First-principles data

Compound	Space group	Case	Theory	Electronic specific heat coefficient [mJ/(mol K²)]
W6PdIr	Pm-3, no. 200	-	PBEsol+DMFT	23.008
Al3Ni2	Immm, no. 71	-2% isotropic strain within the (100) plane	PBEsol+DMFT	5.200
Sc2CoAs	Amm2, no. 38	-	PBEsol+DMFT	9.052
NiCu3	C2/m, no. 12	-	PBEsol+DMFT	7.872
Ti7Fe4Co2	C2/m	-	PBEsol+DMFT	66.43
Ni6Zn2N	P4/mmm, no. 123	-	PBEsol+DMFT	23.427
cubic perovskite BaRuO3	Pm-3m	-	PBEsol+DMFT	32.590
Co4In4Sn2BiSb	Pm, no. 6	-	PBEsol+DMFT	30.98
TaNb2Al (1 1 0)	P4/mmm, no. 123	thickness t = 4.8 Å	PBEsol+DMFT	12.092
VMoN	P4/nmm	on the lattice of NbMoN	PBEsol+DMFT	8.082
NbCo5 (1 0 0)	Cmmm, no. 65	thickness t = 3.6 Å	PBEsol+DMFT	168.90
Nb4C5	I4/m, no. 87	-	PBEsol+DMFT	7.947